Simulation summary

Task: estimate the r²SCAN result for Au on Si's site next to interstitial Si in diamond cubic Si in Fd-3m (remark: Au_Si–Si_i(0) has rearranged away from the named sites).
Answer: metastable acceptor ionization energy (0/-1) 0.71 eV

Q: What does HSE06 give for Ag on Cd's site next to P on Te's site in zinc-blende CdTe in F-43m (remark: a lower state of Ag_Cd–P_Te(+1) may be missing)?
A: The metastable charge-state transition level (+2/+1) referenced to the VBM is 0.25 eV and the metastable charge-state transition level (+2/+1) under the CBM is 1.26 eV.

Q: What does HSE06 give for N-site O neighboring B-site C (O_N–C_B) in BN (boron nitride) in F-43m (remark: C_B–O_N(-3) has rearranged away from the named sites; some electrons of C_B–O_N(-3) may be the host's own)?
A: The metastable charge-state transition level (-2/-3) referenced to the VBM is 5.71 eV and the metastable charge-state transition level (-2/-3) under the CBM is 0.09 eV.

Task: estimate the r²SCAN result for Hf-site Y neighboring Hf-site La (Y_Hf–La_Hf) in baddeleyite-type hafnium(IV) oxide (remark: the host may rearrange around La_Hf–Y_Hf(0)).
Answer: metastable acceptor ionization energy (0/-1) 0.26 eV

Task: estimate the PBE0 result for a Zr-site vacancy neighboring an O-site vacancy (V_Zr–V_O) in ordered Hf0.5Zr0.5O2 in Pc (an ordered alloy) (remark: v_O–v_Zr(-6) may not be converged).
Answer: metastable charge-state transition level (-5/-6) referenced to the VBM 5.88 eV

Task: estimate the r²SCAN result for a Si-site vacancy neighboring Si-site P (V_Si–P_Si) in beta-trisilicon tetranitride in P63/m (remark: P_Si–v_Si(-5) may not be converged; P_Si–v_Si can rearrange into a lower defect).
Answer: metastable charge-state transition level (-4/-5) referenced to the VBM 4.45 eV

Task: estimate the HSE06 result for the C self-interstitial neighboring a Si-on-C antisite (C_i–Si_C) in 4H-carborundum (remark: Si_C–C_i(+2) has rearranged away from the named sites).
Answer: metastable charge-state transition level (+3/+2) referenced to the VBM 0.86 eV, metastable charge-state transition level (+3/+2) under the CBM 2.28 eV, metastable charge-state transition level (+2/+1) referenced to the VBM 2.66 eV and metastable charge-state transition level (+2/+1) under the CBM 0.48 eV

Task: estimate the HSE06 result for a Sb-site vacancy (V_Sb) in zinc blende gallium(III) antimonide (remark: v_Sb can rearrange into a lower defect).
Answer: metastable charge-state transition level (+1/0) referenced to the VBM 0.51 eV and metastable donor ionization energy (+1/0) 0.25 eV

Q: What does r²SCAN give for Cl on O's site next to Na on Cu's site in Cu2O in Pn-3m?
A: The metastable charge-state transition level (+1/0) referenced to the VBM is 0.06 eV.

Q: What does r²SCAN give for O-site S neighboring Zn-site Na (S_O–Na_Zn) in wurtzite zinc monoxide in P63mc?
A: The metastable charge-state transition level (+4/+3) referenced to the VBM is -0.64 eV, the metastable charge-state transition level (+3/+2) referenced to the VBM is 0.04 eV and the metastable charge-state transition level (+2/+1) referenced to the VBM is -0.40 eV.

Task: estimate the HSE06 result for O-site N neighboring O-site F (N_O–F_O) in InGaZnO4 (indium gallium zinc oxide) in P2/m (an ordered alloy).
Answer: metastable charge-state transition level (+3/+2) referenced to the VBM 0.75 eV, metastable charge-state transition level (+3/+2) under the CBM 2.23 eV, metastable charge-state transition level (+2/+1) referenced to the VBM 0.23 eV and metastable charge-state transition level (+2/+1) under the CBM 2.75 eV

Task: estimate the HSE06 result for Sr on Zr's site next to Y on Zr's site in monoclinic ZrO2 in P21/c (remark: the host may rearrange around Sr_Zr–Y_Zr(-1)).
Answer: metastable charge-state transition level (-1/-2) referenced to the VBM 2.19 eV and metastable charge-state transition level (-1/-2) under the CBM 3.01 eV

Task: estimate the HSE06 result for an interstitial H atom neighboring Y-site Ge (H_i–Ge_Y) in bixbyite yttrium sesquioxide.
Answer: metastable charge-state transition level (+2/+1) referenced to the VBM 3.81 eV, metastable charge-state transition level (+2/+1) under the CBM 1.84 eV, metastable charge-state transition level (+1/0) referenced to the VBM 2.64 eV, metastable donor ionization energy (+1/0) 3.02 eV, metastable acceptor ionization energy (0/-1) 4.74 eV and metastable charge-state transition level (0/-1) under the CBM 0.92 eV

Task: estimate the HSE06 result for an As-site vacancy neighboring As-site S (V_As–S_As) in zinc blende gallium monoarsenide (remark: the host may rearrange around S_As–v_As(0); S_As–v_As can rearrange into a lower defect).
Answer: metastable charge-state transition level (+1/0) referenced to the VBM 0.35 eV and metastable donor ionization energy (+1/0) 1.00 eV

Task: estimate the r²SCAN result for P-site S neighboring P-site O (S_P–O_P) in zinc blende indium monophosphide (remark: the host may rearrange around O_P–S_P(0)).
Answer: metastable charge-state transition level (+1/0) referenced to the VBM 0.67 eV